DFT results

compound	functional	remark	result
NaBr(100) [Fm$\bar{3}$m]/Te(10$\bar{1}$0) [P3$_{1}$21]	r2SCAN+rVV10 with HSE06 band edges	-	valence band offset ΔE$_{v}$ (positive if lower in Te) -2.25 eV; conduction band offset ΔE$_{c}$ (positive if lower in Te) 2.67 eV
K$_{2}$Se(111) [Fm$\bar{3}$m]/In$_{6}$WO$_{12}$(0001) [R$\bar{3}$]	r2SCAN+rVV10 with HSE06 band edges	-	valence band offset ΔE$_{v}$ (positive if lower in In$_{6}$WO$_{12}$) 1.93 eV; conduction band offset ΔE$_{c}$ (positive if lower in In$_{6}$WO$_{12}$) 1.17 eV
P-4m2 InGaP2(100) [zincblende (110)] on F-43m GaP(110)	r2SCAN+rVV10 with HSE06 band edges	not checked against measurements	valence band offset ΔE$_{v}$ (positive if lower in GaP) 0.21 eV; conduction band offset ΔE$_{c}$ (positive if lower in GaP) -0.22 eV
AgInSe$_{2}$(101) [I$\bar{4}$2d]/AgGaTe$_{2}$(101) [I$\bar{4}$2d], fit 2	HSE	not checked against measurements	valence band offset ΔE$_{v}$ (positive if lower in AgGaTe$_{2}$) -0.61 eV; conduction band offset ΔE$_{c}$ (positive if lower in AgGaTe$_{2}$) -0.79 eV